DFT results

formula; space group; functional; result
orthorhombic Na3Au; Cmcm, No. 63; r2SCAN+rVV10; volume of the unit cell (Z = 4) 427.2 Å³
α-quartz SiO2; P3121; SevenNet-0+D3(BJ) (machine-learned potential); volume of the unit cell (9 atoms) 113.6 Å³
tetragonal CsRbSr2P2; P4mm, No. 99; vdW-DF3-opt1; "volume of the unit cell 218.2 Å³; number of formula units Z 1"
tetragonal LaIr2AsSi; I4mm, No. 107; r²SCAN; volume of the unit cell (10 atoms) 180.3 Å³